{"formula": "Cu3Mn3O8", "sg": "R-3m, #166", "xc": "r²SCAN+U", "mass density [g/cc]": 5.59}
{"formula": "Rb2Pd3S4", "sg": "Fddd, #70", "xc": "r²SCAN with spin–orbit coupling", "band gap E_g including spin-orbit coupling (r2SCAN) [eV]": 1.46}
{"formula": "AgTa4Te8", "sg": "R-3m", "xc": "r²SCAN+rVV10", "mean atoms-in-molecules (AIM) basin volume for Ag [Å^3]": 21.1, "mean atoms-in-molecules (AIM) basin volume for Ta [Å^3]": 15.8, "mean atoms-in-molecules (AIM) basin volume for Te [Å^3]": 34.5}
{"formula": "crystalline RuTa–a-HfSiO4 interface", "xc": "r²SCAN", "remark": "a learned potential made the glass; this method failed its lab check", "EWF [eV]": 4.273}
{"formula": "LaAsSe3", "sg": "Pna21, #33", "xc": "r²SCAN", "volume [A^3/atom]": 27.0}
{"formula": "CaAu2F8", "sg": "I422", "xc": "r²SCAN", "conduction-band Fröhlich electron–phonon coupling constant": 5.12, "conduction-band polaron binding energy [meV]": 242, "averaged LO-phonon energy E_LO [meV]": 44}
{"formula": "Cs2TlCu3O3", "sg": "I-4, #82", "xc": "r²SCAN+U", "formation energy from the elements [eV per atom]": -0.94}
{"formula": "RhPt", "sg": "I41/amd", "xc": "r²SCAN", "unscreened free-electron (Drude) plasma energy [eV]": 7.99, "smallest principal value of unscreened ħω_p [eV]": 7.20, "negative of the ratio of the real to the imaginary part of the permittivity at 633 nm": 1.2, "solar absorptance α_s (opaque) [%]": 17, "visible transmittance T_vis at a film thickness of 10 nm [%]": 13, "hyperbolic bandwidth [eV]": 0.00}
{"formula": "GeSi4H2Cl", "sg": "C2/m", "xc": "r²SCAN+rVV10", "K_0 [GPa]": 28}
{"formula": "cubic Th (111) with a tetragonal Y2BiO2 (103) overlayer", "xc": "r²SCAN+rVV10", "ideal work of separation [J m⁻²]": 1.47, "shortest interatomic distance across the interface [Å]": 2.22, "CPD [eV]": -0.02}
{"formula": "SrCu2AgSb2", "sg": "P-3m1, #164", "case": "121Sb Mössbauer effect", "xc": "r²SCAN", "isomer shift (IS) at the Sb site relative to InSb [mm/s]": 0.86, "Mössbauer quadrupole coupling of antimony [mm/s]": 2.82, "main component V_zz of the EFG tensor at Sb [×10²¹ V/m²]": -6.43, "EFG asymmetry parameter η at the Sb site": 0.00}
{"formula": "Pb3Be2S5", "sg": "I4/mmm, #139", "xc": "HSE", "mass density [g/cc]": 5.855, "mean distance to the closest neighbouring atom [Å]": 2.312, "lattice parameter along the a axis [Å]": 4.138, "c lattice constant [Å]": 26.50, "average distance from the Be site to its 6 nearest neighbors [Å]": 2.634}